With r²SCAN, we obtain for Ga2Pd2Sm (I4/mmm, no. 139) (remark: other calculations of this phase find no net moment) a magnetic moment of 6.01 μB/formula unit.
With r²SCAN, we obtain for RuCoNi (I4mm) (remark: another spin order may be lower) a magnetic moment of 2.77 μB/formula unit.
With r²SCAN, we obtain for ScIr$_{6}$Cu (Fm-3m, #225) (remark: the magnetic order is undecided) a magnetic moment of 1.54 μB/formula unit.
With r²SCAN+rVV10, we obtain for ZnTe (zinc telluride) a magnetic moment of 0.00 μB/formula unit.
Calculations on Ba$_{2}$PdH$_{2}$ (I4/mmm, #139) with GGA-PBEsol yield a magnetic moment of 0.00 μB/formula unit.
Calculations on ZnCoCr$_{3}$AlSe$_{8}$ (R3m, #160) with r²SCAN (remark: not the ground state) yield a magnetic moment of 12.00 μB/formula unit.
With PBE+U, we obtain for AgMnVF$_{6}$ (C2, #5) (remark: another spin order may be lower) a magnetic moment of 3.00 μB/formula unit.
With r²SCAN+U, we obtain for V$_{4}$SiO$_{10}$ (P4$_{2}$/m, #84) a magnetic moment of 0.00 μB/formula unit.
Calculations on Pd$_{3}$Si (P4$_{2}$/n, #86) with r²SCAN yield a magnetic moment of 0.00 μB/formula unit.
Calculations on Sc$_{2}$PbC (R-3m, #166) with GGA-PBEsol yield a magnetic moment of 0.00 μB/formula unit.
Calculations on LiMgVF$_{7}$ (P1, #1) with r²SCAN+U (remark: the magnetic order is undecided) yield a magnetic moment of 1.0 μB/formula unit.
With LDA, we obtain for YScCr2O8 (I-4m2) (remark: another spin order may be lower) a magnetic moment of 1.88 μB/formula unit.